DFT results

Task: estimate the r²SCAN+U result for Ni2Ga2O5 in C2/m.
Answer: unit cell volume 358.9 Å³ and number of formula units Z 4

Q: What does MS1 give for Ta2Ni2AlIn in P-4m2?
A: The unit cell volume (6 atoms) is 98.39 Å³.

Task: estimate the vdW-DF2 result for LuCoIrGe2 in I-4m2.
Answer: unit cell volume 180.4 Å³, number of atoms in the cell 10 and volume per atom 18.04 Å³

Q: What does DFT (PBEsol) give for CaFePC in P4/nmm?
A: The unit cell volume (8 atoms) is 112.0 Å³.

Q: What does r²SCAN-L give for Rh2CuV in Fm-3m?
A: The unit cell volume is 211.5 Å³ and the number of atoms in the cell is 16.

Task: estimate the HSE06 hybrid DFT result for YPt3B in P4mm.
Answer: unit cell volume (5 atoms) 78.55 Å³ and volume per atom 15.71 Å³

Q: What does SevenNet-0 (machine-learned potential) give for CaAs2 in P21/m (remark: doubtful: it relaxed to a cell whose proportions differ from the given one's by over 8%)?
A: The unit cell volume (Z = 2) is 141.8 Å³ and the volume per atom is 23.64 Å³.

Q: What does r2SCAN meta-GGA give for TiPd2Ag in P4/mmm?
A: The unit cell volume (4 atoms) is 62.76 Å³.

Task: estimate the DFT (PBE) result for WAs in P63mc.
Answer: unit cell volume 69.96 Å³ and number of atoms in the cell 4

Q: What does r²SCAN+rVV10 give for K3Ce3GeSe8 in R-3m?
A: The unit cell volume (hexagonal axes, Z = 3) is 1401 Å³.

Q: What does r²SCAN+SOC give for CsRbPbBrI3 in Imm2?
A: The unit cell volume (Z = 2) is 704.8 Å³.

Q: What does r2SCAN meta-GGA give for MnFeRhGe in Pmn21?
A: The unit cell volume is 105.1 Å³ and the number of atoms in the cell is 8.

Q: What does r2SCAN meta-GGA give for Sc7In3N2 in Cmmm?
A: The unit cell volume is 446.2 Å³ and the number of formula units Z is 2.

Task: estimate the r²SCAN+rVV10 result for KFeTeO6 in Imma.
Answer: unit cell volume 467.6 Å³, number of atoms in the cell 36 and volume per atom 12.99 Å³

Q: What does HSE06 hybrid DFT give for Sc4PdAu2Ga in R-3m?
A: The unit cell volume (hexagonal axes, Z = 3) is 456.9 Å³.

Q: What does r²SCAN+rVV10 give for Ag4TeCl2 in Cc?
A: The unit cell volume (Z = 4) is 648.5 Å³.

Task: estimate the DFT (PBEsol) result for NbRhCu4 in F-43m.
Answer: unit cell volume (24 atoms) 299.7 Å³

Task: estimate the r2SCAN meta-GGA result for Cs2MgCdBr6 in P-3m1.
Answer: unit cell volume (10 atoms) 342.3 Å³

Q: What does DFT (PBEsol) give for PbHg4Te5 in Imm2?
A: The unit cell volume is 733.0 Å³ and the number of formula units Z is 2.

Task: estimate the r2SCAN meta-GGA result for KTi20O8N16 in P-3m1.
Answer: unit cell volume 503.5 Å³ and number of atoms in the cell 45

Q: What does r²SCAN+U+rVV10 give for cobalt(II) tellurite in Pnma?
A: The unit cell volume (20 atoms) is 239.2 Å³.

Task: estimate the HISS result for Sc3GaO in Pm-3m.
Answer: unit cell volume 81.06 Å³ and number of formula units Z 1

Task: estimate the PET-OMat-S+D3(BJ) (machine-learned potential) result for HgZnTe2 in P3m1.
Answer: unit cell volume 379.3 Å³ and number of formula units Z 3

Q: What does r²SCAN+rVV10 give for caesium chlorate in R3m?
A: The unit cell volume (hexagonal axes) is 279.9 Å³ and the number of atoms in the cell is 15.